1. MnFe2Si3 (Cmmm): r2SCAN+rVV10 cell volume 157.6 Å³, number of atoms in the cell 12, volume per atom 13.14 Å³